DFT results

ScZr2N3 (space group P-3m1, No. 164); r²SCAN; net magnetic moment: 0.00 μB per formula unit
BaGe4O9 (space group P321, No. 150); r²SCAN; net magnetic moment: 0.00 μB per formula unit